Simulation summary

r2SCAN with HSE06 band edges predicts that P on As's site in TaRuAs (space group F-43m) (in the growth that favours it most) has a formation energy at the VBM for charge state 0 of 0.78 eV. r2SCAN+U gives monoclinic Cu2NiSiO5 (space group C2/m) (T = 600 K) a median vg (heat carriers, lowest-κ direction) of 2.3 km/s and a median lifetime of heat-carrying phonons along the direction of lowest thermal conductivity of 7.1 ps. PET-OMAD-S (machine-learned potential) predicts that rhombohedral ZnHg6Te7 (space group R3m) has a cell volume per atom of 34 Å³ per atom. r²SCAN gives orthorhombic SrCaTi2O6 (space group Pmc21) an rms displacement u_rms of Ti along [100] at T = 298 K of 0.072 angstrom, a root-mean-square displacement of titanium atoms along b at 298 K of 0.064 angstrom, a root-mean-square displacement of titanium along the c axis at 298 K of 0.062 angstrom, an rms displacement u_rms of O along [100] at T = 298 K of 0.083 angstrom, a root-mean-square displacement of oxygen atoms along b at 298 K of 0.082 angstrom and a root-mean-square displacement of oxygen along the c axis at 298 K of 0.085 angstrom. r2SCAN with HSE06 band edges gives Ca5Si3 deposited on Si(001), with segregated Sc (remark: this method failed its lab check) a ΦBn of 0.07 eV and a ΦBp of 1.05 eV. r²SCAN predicts that gamma-Cd(OH)2 (remark: signs depend on the cell's orientation) has a d31 of 15.1 pC/N, a d32 of -4.1 pC/N, a d33 of -15.1 pC/N and a d35 of -19.8 pC/N. r²SCAN predicts that rhombohedral CaTaN2 (space group R-3m) has a cell volume per atom of 12 Å³ per atom. r2SCAN+rVV10 predicts that triclinic C24H20BrNO3 (space group P1) has a 2p orbital population per C atom (occupied states) of 2.8, an occupied C 2p band centre relative to the VBM of -4.40 eV, a 1s orbital population per H atom (occupied states) of 0.7, an occupied H 1s band centre relative to the VBM of -5.17 eV, a 2p orbital population per O atom (occupied states) of 4.5 and an occupied O 2p band centre relative to the VBM of -3.35 eV. PBEsol+D3 gives K2TeI2Br2 (space group Fmmm) a cell volume per atom of 37 Å³ per atom. r²SCAN predicts that the (10-17) surface of rhombohedral ZrCo3 (space group R-3m) has a surface energy of 2.4 J/m^2. r²SCAN predicts that Pd5CuGe (space group C2/c) has a cell volume per atom of 15 Å³ per atom. r2SCAN+rVV10 gives monoclinic Ba4RhCu (space group P2/m) an average Ba Bader charge of 0.78 e, an average Rh Bader charge of -1.81 e and an average Cu Bader charge of -1.28 e. r²SCAN gives a thin film exposing the (001) face of Sc3Se (thickness ~8 Å, Al replacing the outermost Sc atoms) a WF of 4.0 eV. r²SCAN predicts that monoclinic Rb5Re2N6 (space group C2/c) has a rhenium electric field gradient (Vzz) of 21.2 ×10²¹ V/m², an asymmetry parameter of the electric field gradient at Re of 0.50, a magnitude of the Re quadrupole coupling constant of 996 MHz and a highest NQR transition frequency for Re of 286 MHz. r2SCAN with HSE06 band edges gives a cerium-on-strontium substitution (Ce_Sr) in orthorhombic Sr3WN4 (space group Pmn21) (Wyckoff position 4b at (0.24, 0.33, 0.5)) (remark: further charges may be stable) a (+2/+1) level relative to the valence band maximum of 1.19 eV, a (+2/+1) level's depth below the conduction band minimum of 1.94 eV, a (+1/0) level relative to the valence band maximum of 2.59 eV and a (+1/0) level's depth below the conduction band minimum of 0.54 eV. r²SCAN predicts that orthorhombic V6Mo5Co (space group Immm) has a magnetization of 0.031 T and a spin polarization at the Fermi level of 3 %. r2SCAN+rVV10 gives orthorhombic TiWO4 (space group Cmcm) a spin polarization of the current (negative for minority spin) of 0.00 %, an rms Fermi velocity of 2.29 10⁵ m/s, a smallest unscreened plasma frequency for any polarisation direction of 1.47 eV, a ρλ product of 27.6 10⁻¹⁶ Ω m², a ρλ along the best axis of 19.2 10⁻¹⁶ Ω m² and a resistivity × electron MFP, worst axis of 49.3 10⁻¹⁶ Ω m². r²SCAN predicts that tetragonal MgCoZn2 (space group I4/mmm) has a magnitude of the Co quadrupole coupling constant of 46.5 MHz, a highest NQR transition frequency for Co of 9.97 MHz, a zinc electric field gradient (Vzz) of -3.20 ×10²¹ V/m², an asymmetry parameter of the electric field gradient at Zn of 0.00, a magnitude of the Zn quadrupole coupling constant of 9.43 MHz and a highest NQR transition frequency for Zn of 2.83 MHz. r2SCAN+rVV10 predicts that monoclinic Sn(BF4)F (space group Cc) has a calculated Eg (direct) of 5.34 eV and a calculated band gap including spin-orbit coupling of 5.02 eV. r²SCAN predicts that cubic NiPdAuIn (space group F-43m) has an interband imaginary permittivity ε″ at 0.5 eV of 33, an interband imaginary permittivity ε″ at 0.75 eV of 11, an interband imaginary permittivity ε″ at 1 eV of 16, an interband imaginary permittivity ε″ at 1.25 eV of 15, an interband imaginary permittivity ε″ at 1.5 eV of 13 and an interband imaginary permittivity ε″ at 2 eV of 16. r2SCAN with HSE06 band edges predicts that a calcium-site vacancy (V_Ca) in tetragonal Ca2ThSi8O20 (space group I422) (remark: further charges may be stable) has a (-1/-2) level relative to the valence band maximum of 2.76 eV and a (-1/-2) level's depth below the conduction band minimum of 4.03 eV. r²SCAN predicts that tetragonal Sc3Ir2Au (space group P4/mmm) has a Drude plasma energy ħΩ_p of 4.79 eV, a √⟨v_F²⟩ of 6.46 ×10⁵ m/s, a ρ0 × λ of 14.6 ×10⁻¹⁶ Ω m², a minimum plasma energy ħω_p of 4.12 eV, a largest intraband plasma frequency of 5.90 eV and a ρλ product along the best axis of 9.69 ×10⁻¹⁶ Ω m². vdW-DF3-opt2 gives NaCl-type LiBr an elastic stiffness c33 of 52.6 GPa, an elastic stiffness c44 of 20.9 GPa and an elastic stiffness c66 of 20.9 GPa. In the lab, it shows a C44 of 19.02 GPa (B1, single crystal, 298 K, adiabatic). LAK predicts that Ag2GeSeTe (space group P21/m) (remark: doubtful: it includes the strain energy of another functional's geometry) has an E_form of 0.0 eV per atom.